Calculated properties

1. BaTi2O5 [C2, No. 5]: PET-OMat-S+D3(BJ) (machine-learned potential) conventional cell volume (Z = 6) 617.1 Å³
2. HgGaAlTeS2Se [P1, No. 1]: PBEsol unit cell volume 177.1 Å³, number of formula units Z 1
3. LaYV2O8 [I-4m2]: M06-SX unit-cell volume 342.0 Å³, number of atoms in the cell 24
4. YSc2InN4 [I4/mmm, No. 139]: r2SCAN+rVV10 unit cell volume (16 atoms) 201.2 Å³
5. dolomite CaMgC2O6 [R-3]: PBEsol cell volume (hexagonal axes) 318.7 Å³, number of formula units Z 3
6. SmS [Fm-3m, No. 225]: PBE cell volume V (Z = 4) 181.8 Å³
7. Ti8NH2 [P-3m1]: r2SCAN volume of the unit cell 148.2 Å³, number of formula units Z 1
8. SrB6 [Pm-3m, No. 221]: PET-OMat-S (machine-learned potential) unit cell volume 73.84 Å³, number of formula units Z 1, volume per atom 10.55 Å³
9. alpha-NaCoO2: PBEsol unit cell volume (hexagonal axes) 111.3 Å³, number of atoms in the cell 12
10. Na2AlGaSe4 [I-42m]: WC unit cell volume (16 atoms) 359.1 Å³
11. C22H12S2 [P21, No. 4]: r2SCAN+rVV10 unit cell volume (Z = 2) 732.2 Å³
12. CoFe [R-3m, No. 166]: MACE-MPA-0 (machine-learned potential) unit-cell volume (hexagonal axes, Z = 3) 69.49 Å³
13. Pt5Pd7 [Cm, No. 8]: PBEsol unit cell volume (Z = 2) 352.6 Å³
14. SrMg2Bi2 [P-3m1]: TPSS unit cell volume 161.8 Å³, number of formula units Z 1
15. Zr2TaSeS4Te [Cm, No. 8]: HSE06+D3(BJ) cell volume V 392.8 Å³, number of formula units Z 2, volume per atom 21.82 Å³
16. TiIn2AlO6 [R3, No. 146]: PBEsol unit cell volume (hexagonal axes, 30 atoms) 325.9 Å³, volume per atom 10.86 Å³